DFT results

With r²SCAN+rVV10, we obtain for potassium hexaiodoplatinate (K₂PtI₆) in P4/mnc a unit-cell volume (Z = 2) of 665.8 Å³.
Calculations on Ge₄Sn₂S₃Te₃ in P3m1 with PET-OMAD-S (machine-learned potential) yield a unit-cell volume of 287.6 Å³, a number of formula units Z of 1 and a volume per atom of 23.97 Å³.
With r²SCAN+rVV10, we obtain for CrGa15Si8Te8 in C2 a unit-cell volume (64 atoms) of 1629 Å³.
Calculations on GaB₂P₃ in Imm2 with DFT-HSE06 yield a unit-cell volume (Z = 2) of 168.6 Å³.
Calculations on PbFCl-type strontium fluorobromide with DFT-r2SCAN yield a unit-cell volume of 131.8 Å³, a number of formula units Z of 2 and a volume per atom of 21.97 Å³.
Calculations on Sn₃S₄Se₂ in C2/m with r²SCAN+D3(BJ) yield a unit-cell volume of 435.1 Å³ and a number of formula units Z of 2.
With DFT-r2SCAN, we obtain for CoCuGeS₄ in Imma a unit-cell volume (28 atoms) of 457.5 Å³.
Calculations on NbGeSe in P4/nmm with rVV10 (remark: doubtful: the cells may differ in a second way, such as a distortion that only some of them made, so their differences needn't come from the stated change) yield a unit-cell volume (6 atoms) of 112.0 Å³.
With DFT-r2SCAN, we obtain for Nb₈Li₃Na₅O₂₄ in Pm a unit-cell volume (40 atoms) of 460.8 Å³.
Calculations on Ca4IrRhAg2N2 in I4/mmm with DFT-r2SCAN yield a unit-cell volume (20 atoms) of 384.1 Å³.
With SevenNet-l3i5 (machine-learned potential), we obtain for PtPdLa₄N₄ in Cmmm a unit-cell volume (Z = 2) of 366.1 Å³.
Calculations on Pt₂CsS₃ in R3̄m with LAK yield a unit-cell volume (hexagonal axes) of 961.0 Å³, a number of atoms in the cell of 36 and a volume per atom of 26.69 Å³.